## ordered Mg0.25Cd0.25Zn0.5S [R3m, #160], [11-20] axis strained uniaxially by -1.2%
DFT-PBEsol results
energy relative to the unstrained cell: 0.650 meV/atom
uniaxial stress, positive in tension: -0.814 GPa

## ordered Cd0.5Hg0.5S0.75Se0.25 [Pm, #6], (010) in-plane biaxial strain of -2.25%
DFT-r2SCAN results
energy relative to the unstrained cell: 6.993 meV/atom
mean in-plane stress, positive in tension: -1.769 GPa

## RbCsTe [P4/nmm, #129], +3% biaxial (001) strain at constant perpendicular cell length
DFT-PBEsol results
energy relative to the unstrained cell: 7.629 meV/atom
mean in-plane stress, positive in tension: 0.734 GPa

## Ge2TeSe [P4/mmm], -1% uniaxial strain along [110]
SCAN+rVV10 results
energy relative to the unstrained cell: 1.642 meV/atom
uniaxial stress, positive in tension: -1.855 GPa

## InBi [P4/nmm], -2% uniaxial strain along [110]
DFT-r2SCAN results
energy relative to the unstrained cell: 1.284 meV/atom
uniaxial stress, positive in tension: -0.696 GPa

## Cu2HgZrS2Te2 [C2], -1.5% uniaxial strain along [001]
DFT-r2SCAN results
energy relative to the unstrained cell: 0.507 meV/atom
uniaxial stress, positive in tension: -0.405 GPa

## WTeO6 [P6/mmm, #191], (11-20) in-plane biaxial strain of -1.2%
DFT-PBEsol results
energy relative to the unstrained cell: 6.616 meV/atom
mean in-plane stress, positive in tension: -5.739 GPa

## α-Bi2SeO5, (100) in-plane biaxial strain of +1.6%
r²SCAN+D3(BJ) results
energy relative to the unstrained cell: 2.606 meV/atom
mean in-plane stress, positive in tension: 1.591 GPa

## ordered Mg0.8Zn0.2O [R-3m, #166], (0001) in-plane biaxial strain of -1.6%
rigid-ion Morse (force field) results
energy relative to the unstrained cell: 5.566 meV/atom
mean in-plane stress, positive in tension: -6.070 GPa

## Pt3Ta [Pm-3m, #221], (110) in-plane biaxial strain of +2%
EAM (force field) results
energy relative to the unstrained cell: 7.017 meV/atom
mean in-plane stress, positive in tension: 3.449 GPa

## chalcopyrite MgSiAs2, +1.6% biaxial (100) strain at constant perpendicular cell length
DFT-PBEsol results
energy relative to the unstrained cell: 4.835 meV/atom
mean in-plane stress, positive in tension: 2.050 GPa